First-principles data

Task: estimate the PBEsol result for Sc8Cd3Ag (C2/m).
Answer: unit cell volume 524.3 Å³, number of atoms in the cell 24 and volume per atom 21.84 Å³